* gallium nitride (GaN), complex of sulfur substituting for nitrogen and a gallium vacancy (S_N–V_Ga): HSE06 (remark: S_N–v_Ga can rearrange into a lower defect; another spin is within 0.1 eV) net magnetic moment of the defect with charge +1 3 μB